Calculated properties

RuCoNi3Al5 [Amm2] was studied in DFT-LDA, where its total spin moment per formula unit equals 0.24 μB.
Within r2SCAN meta-GGA, epsilon-Co3N (remark: other calculations of this phase find no net moment) is found to have a total spin moment per formula unit of 3.72 μB.
Ra2Pd2Ag [Immm] was studied in r2SCAN meta-GGA, where its total spin moment per formula unit equals 0.00 μB.
Within r2SCAN meta-GGA, CoNiSi4 [P4/mmm] is found to have a total spin moment per formula unit of 0.00 μB.
CrCoP [Pnma] was studied in DFT (PBEsol), where its total spin moment per formula unit equals 1.33 μB.
VHf2SeS5 [Cm] was studied in rVV10+SOC (remark: another spin order may be lower), where its total spin moment per formula unit equals 1.01 μB.
Within r²SCAN+U, MnFeO3 [R-3] is found to have a total spin moment per formula unit of 1.0 μB.
Within DFT-LDA, Nb3MoO8 [Cmmm] is found to have a total spin moment per formula unit of 0.00 μB.
Within r2SCAN meta-GGA, Lu2W3O12 [R-3c] is found to have a total spin moment per formula unit of 0.00 μB.
NaNi2SbO6 [R3] was studied in DFT (PBE), where its total spin moment per formula unit equals 0.00 μB.
Within DFT (PBE), YV2B6 [Immm] is found to have a total spin moment per formula unit of 0.00 μB.
Within DFT-LDA, VMoTe4 [P-6m2] is found to have a total spin moment per formula unit of 0.45 μB.
Within r²SCAN+D3(BJ), Sc3VO4Br4 [Fmm2] (remark: another spin order may be lower) is found to have a total spin moment per formula unit of 2.00 μB.
VSn3S8 [P2/m] was studied in DFT (PBEsol) (remark: another spin order may be lower), where its total spin moment per formula unit equals 0.68 μB.
ZrSe3 [P2_1/m] was studied in optB86b-vdW, where its total spin moment per formula unit equals 0.00 μB.
NiPtF6 [R-3] was studied in r²SCAN+rVV10, where its total spin moment per formula unit equals 2.0 μB.
Cs3LaV2O8 [P-3m1] was studied in r2SCAN meta-GGA, where its total spin moment per formula unit equals 0.00 μB.
YFe2Ge2 [I4/mmm] was studied in DFT (PBEsol), where its total spin moment per formula unit equals 1.10 μB.
LuIr4B4 [P2/c] was studied in r2SCAN meta-GGA, where its total spin moment per formula unit equals 0.00 μB.
Within DFT (PBEsol), CaRu2S2O4 [C2] (remark: doubtful) is found to have a total spin moment per formula unit of 0.09 μB.
Within BLYP, CrF2 [P2_1/c] (remark: in its own antiferromagnetic order) is found to have a total spin moment per formula unit of 0.00 μB.
Within r2SCAN meta-GGA, Th2Mn12P7 [P-6] is found to have a total spin moment per formula unit of 0.00 μB.
Ni2CuAs [P-3c1] was studied in DFT (PBE), where its total spin moment per formula unit equals 0.00 μB.
Within r²SCAN+rVV10, MgSnO [P4/mmm] is found to have a total spin moment per formula unit of 0.00 μB.
Within r²SCAN+U, Sr16Cu7TiO28 [P1] (remark: the magnetic order is undecided) is found to have a total spin moment per formula unit of 1.00 μB.
Within r²SCAN+rVV10, V4SiAs4 [Pmc2_1] is found to have a total spin moment per formula unit of 0.01 μB.
Mg3Zn7Te10 [P-4m2] was studied in DFT (PBEsol), where its total spin moment per formula unit equals 0.00 μB.
K2PtO4 [I4/mmm] was studied in r2SCAN meta-GGA, where its total spin moment per formula unit equals 0.00 μB.
Within r2SCAN meta-GGA, Dy2PdGeO6 [P4_2/mnm] (remark: 4f moments left out) is found to have a total spin moment per formula unit of 0.00 μB.
Within r²SCANh, Sr16Y7Bi8MnO48 [P-1] (remark: the magnetic order is undecided) is found to have a total spin moment per formula unit of 4.0 μB.
Within r²SCAN+rVV10, Be2As2O7 [Cm] is found to have a total spin moment per formula unit of 0.00 μB.
SrAu2Ge2 [I4/mmm] was studied in DFT (PBE), where its total spin moment per formula unit equals 0.00 μB.